With r2SCAN, we obtain for AlCuNiHf (P-3m1) (remark: metallic, and in good metals electrons carry most of the heat) a B/G ratio of 1.85, a longitudinal wave speed cL of 5.36 km/s, a transverse sound velocity of 3.00 km/s, a mean sound velocity vm of 3.34 km/s, a characteristic Debye temperature Θ of 407 K and a minimum lattice contribution to the thermal conductivity of 1.1 W m-1 K-1.
Calculations on EuKS₂ (R-3m) with r2SCAN+rVV10 yield a B/G ratio of 1.65, a longitudinal wave speed cL of 4.38 km/s, a transverse sound velocity of 2.54 km/s, a mean sound velocity vm of 2.81 km/s, a characteristic Debye temperature Θ of 280 K and a minimum lattice contribution to the thermal conductivity of 0.59 W m-1 K-1.
Calculations on CuPd₄La (P-6m2) with r2SCAN (remark: metallic, and in good metals electrons carry most of the heat) yield a B/G ratio of 3.00, a longitudinal wave speed cL of 4.48 km/s, a transverse sound velocity of 2.15 km/s, a mean sound velocity vm of 2.42 km/s, a characteristic Debye temperature Θ of 275 K and a minimum lattice contribution to the thermal conductivity of 0.71 W m-1 K-1.
Calculations on Pd₃Ni₂O₈ (C2/m) with r2SCAN+U yield a B/G ratio of 2.37, a longitudinal wave speed cL of 5.90 km/s, a transverse sound velocity of 3.06 km/s, a mean sound velocity vm of 3.43 km/s, a characteristic Debye temperature Θ of 460 K and a minimum lattice contribution to the thermal conductivity of 1.4 W m-1 K-1.
With r2SCAN, we obtain for InFe₄Ti (F-43m) (remark: metallic, and in good metals electrons carry most of the heat) a B/G ratio of 1.52, a longitudinal wave speed cL of 5.48 km/s, a transverse sound velocity of 3.24 km/s, a mean sound velocity vm of 3.59 km/s, a characteristic Debye temperature Θ of 446 K and a minimum lattice contribution to the thermal conductivity of 1.2 W m-1 K-1.
With r2SCAN, we obtain for BaSm2CuO5 (Pnma) a B/G ratio of 1.96, a longitudinal wave speed cL of 5.33 km/s, a transverse sound velocity of 2.94 km/s, a mean sound velocity vm of 3.27 km/s, a characteristic Debye temperature Θ of 400 K and a minimum lattice contribution to the thermal conductivity of 1.1 W m-1 K-1.
Calculations on CrB-type YbSi (Cmcm) with r2SCAN (remark: metallic, and in good metals electrons carry most of the heat) yield a B/G ratio of 1.34, a longitudinal wave speed cL of 4.21 km/s, a transverse sound velocity of 2.58 km/s, a mean sound velocity vm of 2.84 km/s, a characteristic Debye temperature Θ of 303 K and a minimum lattice contribution to the thermal conductivity of 0.67 W m-1 K-1.
Calculations on Ti5MoRh4 (P4/mmm) with r2SCAN (remark: metallic, and in good metals electrons carry most of the heat) yield a B/G ratio of 6.20, a longitudinal wave speed cL of 5.39 km/s, a transverse sound velocity of 1.96 km/s, a mean sound velocity vm of 2.23 km/s, a characteristic Debye temperature Θ of 270 K and a minimum lattice contribution to the thermal conductivity of 0.86 W m-1 K-1.